Calculated properties

When fergusonite LuNbO4 (space group C2/c) is calculated with SevenNet-0 (machine-learned potential), the unit cell volume (24 atoms) is 290.7 Å³.

When V$_4$MoNb (space group I-4m2, No. 119) is calculated with HISS, the cell volume (12 atoms) is 170.8 Å³.

We ran PBEsol on AlRhCoTi (space group I-4m2, No. 119) and found that its unit cell volume (8 atoms) is 104.0 Å³.

We ran r2SCAN on IrCoFe$_4$Si$_2$ (space group P-4m2, No. 115) and found that its volume of the unit cell is 92.00 Å³ and its number of atoms in the cell is 8.

When Pb$_3$Au$_{12}$Sb (space group Fmm2, No. 42) is calculated with PBEsol, the unit-cell volume is 1290 Å³ and the number of atoms in the cell is 64.

When TiMnF$_8$ (space group C2/m, No. 12) is calculated with r2SCAN+U, the cell volume is 248.4 Å³ and the number of formula units Z is 2.

We ran r2SCAN on NaNCO (space group R3m, No. 160) and found that its volume of the unit cell (hexagonal axes) is 165.3 Å³ and its number of formula units Z is 3.

When Ti6BSi2 (space group P-62m) is calculated with PET-OMAD-S (machine-learned potential), the unit cell volume is 128.5 Å³, the number of formula units Z is 1 and the volume per atom is 14.28 Å³.

We ran PET-OMat-S (machine-learned potential) on Zr4RuAu (space group P4/mmm) and found that its unit cell volume (Z = 1) is 121.5 Å³ and its volume per atom is 20.24 Å³.

We ran r2SCAN on Y2RuNiZn (space group Imm2) and found that its unit cell volume (Z = 2) is 190.7 Å³.

We ran optB86b-vdW on vacancy-ordered double perovskite PdCs$_2$Br$_6$ and found that its unit cell volume (Z = 4) is 1180 Å³ and its volume per atom is 32.77 Å³.

When BeNaSb (space group P-6m2, No. 187) is calculated with r2SCAN, the cell volume is 71.15 Å³ and the number of atoms in the cell is 3.

We ran PBE on Si2SnGe (space group Pmm2) and found that its volume of the unit cell is 98.96 Å³ and its number of formula units Z is 1.

We ran r2SCAN+rVV10 on Sc$_2$Sr$_3$O$_6$ (space group R-3c, No. 167) and found that its cell volume (hexagonal axes, Z = 6) is 929.3 Å³ and its volume per atom is 14.08 Å³.

When Pb2ZnSnSe4 (space group R-3m) is calculated with PET-OMat-S (machine-learned potential), the unit cell volume (hexagonal axes, 24 atoms) is 636.6 Å³.

We ran PBEsol on ω-Zr (space group P6/mmm) and found that its unit cell volume is 66.69 Å³, its number of atoms in the cell is 3 and its volume per atom is 22.23 Å³.